Formula	Symmetry	Functional	Result
intermetallic SrPt2Au4	I4/mmm, No. 139	r²SCAN	ρλ along the worst axis 28.0 ×10⁻¹⁶ Ω m²
intermetallic LaPdGaAl2	Imm2, No. 44	r²SCAN	ρλ along the worst axis 16.1 ×10⁻¹⁶ Ω m²
intermetallic Sc2Mn3	Cmce, No. 64	r²SCAN	ρλ along the worst axis 37.1 ×10⁻¹⁶ Ω m²
La2FeC4	Ibam	r²SCAN	ρλ along the worst axis 88.2 ×10⁻¹⁶ Ω m²
intermetallic La2YNi2	Cmmm, No. 65	r²SCAN	ρλ along the worst axis 34.7 ×10⁻¹⁶ Ω m²
palladium thallium phosphide Pd5TlP	P4/mmm, No. 123	r²SCAN	ρλ along the worst axis 40.2 ×10⁻¹⁶ Ω m²
Tl6PoO12	R-3	r²SCAN	ρλ along the worst axis 852 ×10⁻¹⁶ Ω m²
intermetallic Zr5Co	Cm, No. 8	r²SCAN	ρλ along the worst axis 28.1 ×10⁻¹⁶ Ω m²
intermetallic V3MoRu	C2/m, No. 12	r²SCAN	ρλ along the worst axis 10.3 ×10⁻¹⁶ Ω m²
ordered YMg0.5Zn1.5Au2	P-4m2, No. 115	r²SCAN	ρλ along the worst axis 18.5 ×10⁻¹⁶ Ω m²
Sc4BiP2	Cmcm	r²SCAN	ρλ along the worst axis 88.5 ×10⁻¹⁶ Ω m²
CaNiGe2Si	I4mm, No. 107	r²SCAN	ρλ along the worst axis 17.2 ×10⁻¹⁶ Ω m²
intermetallic La3CuGa3	C2/m, No. 12	r²SCAN	ρλ along the worst axis 61.4 ×10⁻¹⁶ Ω m²
lanthanum cobalt rhodium phosphide LaCoRhP2	I-4m2, No. 119	r²SCAN	ρλ along the worst axis 19.2 ×10⁻¹⁶ Ω m²
intermetallic FeNiPt6	P4/mmm, No. 123	r²SCAN	ρλ along the worst axis 8.27 ×10⁻¹⁶ Ω m²; spin polarization P of the electric current 36 %
Ta2Rh4Zn3	C2/m	r²SCAN	ρλ along the worst axis 32.7 ×10⁻¹⁶ Ω m²